DFT results

We ran r2SCAN on Ba3ErRu2O9 [P63/mmc] (remark: without LO-TO splitting) and found that its highest-frequency Γ mode without LO–TO splitting is 796 1/cm. When the scandium zinc arsenide Sc$_2$ZnAs [Amm2, #38] is calculated with r2SCAN, the EFG V$_{zz}$ (Zn) is 3.49 ×10²¹ V/m², the Zn-site field-gradient asymmetry parameter is 0.63, the absolute value of the nuclear quadrupole coupling constant of zinc is 10.3 MHz, the position of the highest-frequency peak in the zinc NQR spectrum is 2.90 MHz, the EFG V$_{zz}$ (As) is -5.24 ×10²¹ V/m² and the As-site field-gradient asymmetry parameter is 0.76.